Calculations on chalcopyrite ZnSnAs₂ in I4̄2d, tetragonal with DFT-HSE06 yield a unit cell volume of 408.3 Å³ and a number of atoms in the cell of 16.
With MACE-MPA-0 (machine-learned potential), we obtain for orthorhombic Cd2 Pb1 Se2 Sn5 Te6 in Fmmm, orthorhombic a unit cell volume (64 atoms) of 1971 Å³.
Calculations on monoclinic Ag1 P2 in P2₁/c, monoclinic with DFT-HSE06 yield a unit cell volume of 228.4 Å³ and a number of atoms in the cell of 12.
Calculations on monoclinic Cu2 La8 Ni1 in C2/m, monoclinic with DFT-r2SCAN yield a unit cell volume of 642.2 Å³ and a number of atoms in the cell of 22.
With DFT-r2SCAN, we obtain for Ti3C2O2 in R-3m a unit cell volume (hexagonal axes, Z = 3) of 227.8 Å³.
With r2SCAN+rVV10, we obtain for tetragonal Cl6 Cs2 Hg1 Ni1 in I4/mmm, tetragonal a unit cell volume of 551.0 Å³ and a number of formula units Z of 2.
Calculations on orthorhombic Pt1 S4 Sn1 in Imma, orthorhombic with DFT-PBEsol yield a unit cell volume (Z = 4) of 524.8 Å³.
Calculations on orthorhombic Hf1 N2 Ti1 in Pmmn, orthorhombic with DFT-PBEsol yield a unit cell volume of 83.51 Å³, a number of formula units Z of 2 and a volume per atom of 10.44 Å³.